First-principles data

1. NbTiZr<sub>2</sub> (Fm-3m): r2SCAN L* 72, redness (a*) 4, colour coordinate b* 1, metric chroma C*<sub>ab</sub> 4
2. MgWRu2 (Fm-3m): r2SCAN L* 81, redness (a*) 0.00, colour coordinate b* -4, metric chroma C*<sub>ab</sub> 4
3. ErMo6Se8 (#148): r2SCAN L* 73, redness (a*) 1, colour coordinate b* 2, metric chroma C*<sub>ab</sub> 3
4. PdNiSrP<sub>2</sub> (I-4m2): r2SCAN L* 70, redness (a*) 6, colour coordinate b* -6, metric chroma C*<sub>ab</sub> 8
5. Y2Ag2GeSi (P-6m2): r2SCAN L* 78, redness (a*) 2, colour coordinate b* 14, metric chroma C*<sub>ab</sub> 14
6. YAg6Al6 (Immm): r2SCAN L* 84, redness (a*) 0.00, colour coordinate b* 2, metric chroma C*<sub>ab</sub> 2
7. Zn<sub>2</sub>La<sub>3</sub>Si<sub>4</sub> (C2/m): r2SCAN L* 74, redness (a*) 1, colour coordinate b* 6, metric chroma C*<sub>ab</sub> 6
8. KPd2Bi2 (C2/m): r2SCAN+rVV10 L* 75, redness (a*) -3, colour coordinate b* 5, metric chroma C*<sub>ab</sub> 6
9. Rh<sub>2</sub>YB (P6<sub>2</sub>22): r2SCAN L* 77, redness (a*) 3, colour coordinate b* 5, metric chroma C*<sub>ab</sub> 5
10. TiSiTe (P4/nmm): r2SCAN+rVV10 L* 72, redness (a*) 2, colour coordinate b* 1, metric chroma C*<sub>ab</sub> 3
11. In<sub>3</sub>La<sub>2</sub>Ba (P4/mmm): r2SCAN L* 83, redness (a*) -4, colour coordinate b* 5, metric chroma C*<sub>ab</sub> 6
12. Pt<sub>2</sub>RhMg<sub>3</sub> (P4/mmm): r2SCAN L* 86, redness (a*) 2, colour coordinate b* 8, metric chroma C*<sub>ab</sub> 9